compound & symmetry & method & result \\
\hline
Al$_2$GaTe$_3$ & C2/m, #12 & PBEsol & cell volume V (24 atoms) 587.2 Å³ \\
sodium lanthanum titanate (NaLaTi$_2$O$_6$) & P4/mmm, #123 & PBEsol & volume of the conventional unit cell 115.8 Å³; number of formula units Z 1 \\
BaNb$_2$O$_3$(PO$_4$)$_2$ & R$\bar{3}$m, #166 & r2SCAN & conventional cell volume (hexagonal axes, 48 atoms) 706.6 Å³; volume per atom 14.72 Å³ \\
HfTiSi$_2$ & Cmmm, #65 & PBEsol & unit cell volume 125.4 Å³; number of formula units Z 2 \\
Sb$_4$Se$_3$STe$_2$ & Pm, #6 & LDA & cell volume V 274.6 Å³; number of formula units Z 1; volume per atom 27.46 Å³ \\
PtRuCuAl3 & Pmm2 & vdW-DF-cx & unit cell volume (Z = 1) 96.78 Å³ \\
YB12 & Fm-3m & RPBE & unit cell volume 422.5 Å³; number of formula units Z 4 \\
Co$_4$ZnIn$_3$ & P4/mmm, #123 & PET-OMat-S (machine-learned potential) & cell volume V (8 atoms) 115.0 Å³ \\
Al$_4$TiGeO$_{10}$ & Amm2, #38 & PBEsol & volume of the unit cell (Z = 2) 321.9 Å³ \\
Bi$_2$AlO$_4$F & C2/m, #12 & PBEsol & unit cell volume (16 atoms) 231.2 Å³ \\
Cr$_3$Co$_2$SiC & Fd$\bar{3}$m, #227 & PBEsol & volume of the conventional unit cell (Z = 16) 1126 Å³ \\
nitrosonium hexafluorophosphate ((NO)(PF$_6$)) & R3, #146 & r2SCAN+rVV10 & unit cell volume (hexagonal axes) 313.5 Å³; number of formula units Z 3 \\